Crystal & Theory & Work of separation [J/m²] & Shortest distance across [Å] & Interface dipole [eV] \\
\hline
tetragonal ZnF$_2$(100) on hexagonal MoTe$_2$(0001) & r2SCAN+rVV10 & 0.276 & 3.20 & 0.304 \\